Computed values

Compound & Symmetry & Functional & Remark & Magnetic moment per formula unit [μB] \\
\hline
CsAuTe & Cmcm, no. 63 & HSEsol & - & 0.00 \\
uranium nitride chloride & P4/nmm, no. 129 & MS1 & other calculations of this phase find no net moment & 2.00 \\
TiFe$_{2}$Pt$_{8}$ & C2/m, no. 12 & r²SCAN & - & 7.80 \\
2H-tin(IV) sulfide & P$\bar{3}$m1, no. 164 & r²SCAN+rVV10 & - & 0.00 \\
orthorhombic InS & Pnnm & r²SCAN+U+rVV10 & - & 0.00 \\
TlCa$_{8}$Cr$_{7}$F$_{40}$ & P$\bar{1}$, no. 2 & r²SCAN+U & the magnetic order is undecided & 3.00 \\
La3Cu3Bi4 & I-43d & HSE06 & - & 0.00 \\
Fe$_{3}$Co$_{3}$Si$_{2}$ & R3m, no. 160 & r²SCAN & - & 11.00 \\
Ta2SbO6F3 & I222 & r²SCAN & - & 0.00 \\
Fe$_{2}$PtPdNi$_{2}$ & P4/mmm, no. 123 & PBEsol & another spin order may be lower & 7.41 \\
ReFeNi2 & Pmmm & PBEsol & not the ground state & 0.00 \\
Ag$_{5}$Cd$_{2}$O$_{6}$ & P$\bar{3}$1m, no. 162 & r²SCAN & - & 2.72 \\
Ti$_{5}$Mn$_{4}$Au & P4/mmm, no. 123 & r²SCAN & - & 2.17 \\
Ti$_{2}$PdFeZn$_{2}$In$_{2}$ & P$\bar{4}$m2, no. 115 & LDA & another spin order may be lower & 0.82 \\
Mn2Ir2Co2GaSi & P-4m2 & r²SCAN & - & 9.11 \\
Fe4Se3S3 & R32 & LDA & another spin order may be lower & 1.46 \\